| Formula | Symmetry | Functional | Result |
|---|---|---|---|
| rhombohedral lithium niobate | R3c, No. 161 | WC | volume of the conventional unit cell (hexagonal axes, Z = 6) 318.6 Å³ |
| Hf4ZnC2S | P-6m2 | r²SCAN | volume of the conventional unit cell 125.0 Å³; number of atoms in the cell 8; volume per atom 15.62 Å³ |
| Li2TaNbO6 | R-3 | revTPSS | volume of the conventional unit cell (hexagonal axes, 30 atoms) 325.0 Å³ |
| cubic In7 Ni3 | Im-3m, No. 229 | r²SCAN | volume of the conventional unit cell (40 atoms) 775.6 Å³ |
| FePt3Ni3 | R3m | PBEsol | volume of the conventional unit cell (hexagonal axes) 269.9 Å³; number of atoms in the cell 21 |
| tetragonal As1 Ga1 In2 Sb2 | I-4m2, No. 119 | optB86b-vdW | volume of the conventional unit cell 374.6 Å³; number of atoms in the cell 12; volume per atom 31.22 Å³ |
| cubic Cl6 Cu1 In1 Rb2 | Fm-3m, No. 225 | PBEsol | volume of the conventional unit cell 997.5 Å³; number of formula units Z 4 |
| Lu(HSeO3)(SeO3)·2H2O | P212121 | r2SCAN+rVV10 | volume of the conventional unit cell 695.7 Å³; number of formula units Z 4 |
| trigonal ordered GaP$_{0.5}$Sb$_{0.5}$ | P3m1, No. 156 | PBE | volume of the conventional unit cell 101.1 Å³; number of atoms in the cell 4 |
| BaCuSeF | P4/nmm | r²SCAN | volume of the conventional unit cell (Z = 2) 163.4 Å³; volume per atom 20.43 Å³ |
| hexagonal Ga1 Ni1 Pt1 Sc1 | P6$_3$mc, No. 186 | PBEsol | volume of the conventional unit cell (Z = 2) 123.6 Å³ |
| orthorhombic ordered Sn$_{0.5}$Ge$_{0.25}$Si$_{0.25}$ | Pmm2, No. 25 | PBEsol | volume of the conventional unit cell 110.7 Å³; number of atoms in the cell 4 |